Ga in Cu at 550 °C and +0.4 GPa / VASP (PBE) (remark: positive pressure is hydrostatic tension) / vacancy–solute binding energy 0.128 eV / energy barrier for exchange 0.469 eV / solute diffusion coefficient as log₁₀ D (D in cm²/s) -12.52